Calculated properties

## FeCu$_2$GeS$_4$ (I$\bar{4}$, No. 82)
r2SCAN results
field gradient Vzz (Fe): 12.5 ×10²¹ V/m²
field gradient's asymmetry (Fe): 0.01
field gradient Vzz (Ge): -0.25 ×10²¹ V/m²
field gradient's asymmetry (Ge): 0.16
quadrupole coupling size (Ge): 1.21 MHz
highest NQR line (Ge): 0.201 MHz

## SrNi2Si2N (I4/mmm)
r2SCAN results
calculated band gap: 0.00 eV

## In$_{0.5}$Ga$_{0.5}$Sb/Al$_{0.5625}$Ga$_{0.4375}$As$_{0.125}$Sb$_{0.875}$ heterojunction on AlSb(001)
HSE06 + SOC results
electron barrier from the first layer into the second: 0.466 eV
hole barrier from the first layer into the second: 0.370 eV
calculated first layer's gap: 0.309 eV
calculated second layer's gap: 1.144 eV

## half-Heusler RuVSb
r2SCAN results
remark: signs depend on the cell's orientation
piezoelectric stress coefficient (e14): -2.61 C/m²

## Sn$_2$Ba$_2$S$_5$ (C2/m, No. 12)
HSE06 results
calculated band gap: 0.27 eV

## MoSnO$_4$ (I4$_1$md, No. 109)
r2SCAN results
mean on site force constant (Sn): 383 N/m
mean on site force constant (Mo): 400 N/m
mean on site force constant (O): 209 N/m

## In3Al2NP4 (Cm), neutral In interstitial, 30-atom cell, from the pure elements
HSE06 results
remark: doubtful: it includes the strain energy of another functional's geometry
formation energy: 3.61 eV

## Zn3CrN4 (Pmn21)
r2SCAN results
remark: signs depend on the cell's orientation
ions' part of the Pockels coefficient (r23): -0.32 pm/V
ions' part of the Pockels coefficient (r42): 0.11 pm/V
ions' part of the Pockels coefficient (r13): -0.57 pm/V
ions' part of the Pockels coefficient (r51): -0.52 pm/V
ions' part of the Pockels coefficient (r33): -1.13 pm/V

## MoVSiC$_3$ (P3m1, No. 156)
SCAN results
volume: 11.4 Å³/atom

## In$_4$P$_6$N$_{12}$S (Cm, No. 8)
HSE06 + SOC results
undoped carriers of each sign (900 K): 3.5e+16 per cm³

## AmIrH₆ (R3̄m)
r2SCAN results
states at Fermi level with spin-orbit coupling: 0.64 per eV per atom

## Pb2O3 (P21/c)
r2SCAN + SOC results
remark: The undoped crystal's own electrons and holes change the coefficient by 10 μV/K or more up to 10¹⁸ per cm³ at 900 K, and the second set's often at heavier doping and lower temperature too. Those values hang on the gap, and on giving electrons and holes the same relaxation time. r2SCAN usually makes a gap too narrow. HSE06 gives these bands a gap of 1.97 eV
undoped carriers of each sign (900 K): 1e+17 per cm³

## ordered InSb$_{0.25}$P$_{0.75}$ (I$\bar{4}$2m, No. 121)
r2SCAN+rVV10 results
formation energy: -0.28 eV/atom

## W$_2$CuYBa$_4$O$_{12}$ (P4/mmm, No. 123)
HSE06 + SOC results
undoped Seebeck coefficient (900 K): -358 μV/K

## BaMgB2O5 (P21/c)
r2SCAN results
highest phonon frequency: 1464 cm-1
highest longitudinal phonon frequency at gamma: 1464 cm-1
mean phonon frequency: 525 cm-1
Debye temperature of the mean phonon frequency: 1007 K
widest phonon gap: 148 cm-1
zero point energy: 97.6 meV/atom

## ThPb$_2$Ba$_3$O$_9$ (P$\bar{3}$m1, No. 164)
r2SCAN results
formation energy: -2.48 eV/atom

## VTe (Cmcm), +2.4% uniaxial strain along [100], other dimensions held
HSE06 results
calculated band gap: 0.36 eV

## zinc gallium telluride (I$\bar{4}$2m, No. 121)
r2SCAN results
r2SCAN gap without the coupling: 0.91 eV
measured: ZnGa2Te4 (defect chalcopyrite, I-4): band gap 1.35 eV (298 K, structure assignment uncertain)

## Sn$_2$In$_2$Sr (P$\bar{3}$m1, No. 164)
r2SCAN results
formation energy: -0.38 eV/atom

## Pt$_3$NiTe$_8$ (C2/m, No. 12)
r2SCAN+rVV10 results
sizes of spin moments (with spin-orbit coupling, Ni): 0.52 μB
net spin moment (with spin-orbit coupling): 0.78 μB per formula unit

## Ti3Ni2Al (Pmc21)
r2SCAN results
plasma frequency: 1.43 eV
rms Fermi velocity: 1.41 ×10⁵ m/s
resistivity times mean free path: 38.1 ×10⁻¹⁶ Ω m²
lowest plasma frequency: 1.09 eV
highest plasma frequency: 1.87 eV
resistivity times mean free path along best axis: 24.6 ×10⁻¹⁶ Ω m²

## In$_{0.0625}$Al$_{0.9375}$As$_{0.6875}$P$_{0.3125}$/Al$_{0.375}$Ga$_{0.625}$As heterojunction on GaAs(001)
HSE06 + SOC results
electron barrier from the first layer into the second: 0.278 eV
hole barrier from the first layer into the second: -0.425 eV
calculated first layer's gap: 1.959 eV
calculated second layer's gap: 1.812 eV

## SrAg2P2 (I4/mmm)
r2SCAN results
colour CIELAB (L*): 71
colour CIELAB (a*): -4
colour CIELAB (b*): 4
colour CIELAB (C*): 5

## SnVNb$_2$ (Ama2, No. 40)
r2SCAN results
elastic constant (C11): 251 GPa
elastic constant (C12): 102 GPa
elastic constant (C13): 109 GPa
elastic constant (C22): 228 GPa
elastic constant (C23): 128 GPa
elastic constant (C33): 228 GPa